Simulation summary

Q: What does r²SCAN+rVV10 with HSE06 band edges give for the Fm-3m Mg2Sn (110)/I-42d CuGaS2 (101) interface?
A: The valence band offset E_v(Mg2Sn) − E_v(CuGaS2) is 1.17 eV and the conduction band offset E_c(Mg2Sn) − E_c(CuGaS2) is -0.975 eV.

Task: estimate the r²SCAN+rVV10 with HSE06 band edges result for the Pnma SrH2 (001)/P42/mnm MgH2 (110) interface.
Answer: valence band offset E_v(SrH2) − E_v(MgH2) 0.93 eV and conduction band offset E_c(SrH2) − E_c(MgH2) 0.26 eV

Task: estimate the r²SCAN+rVV10 with HSE06 band edges result for the P-4m2 AlInP2 (100) [zincblende (110)]/Cmc21 BaZnF4 (010) interface.
Answer: valence band offset E_v(AlInP2) − E_v(BaZnF4) 4.19 eV and conduction band offset E_c(AlInP2) − E_c(BaZnF4) -0.788 eV

Q: What does r²SCAN+rVV10 with HSE06 band edges give for the R-3m NaYS2 (10-14)/F-43m InP (110) interface?
A: The valence band offset E_v(NaYS2) − E_v(InP) is -1.21 eV and the conduction band offset E_c(NaYS2) − E_c(InP) is 0.586 eV.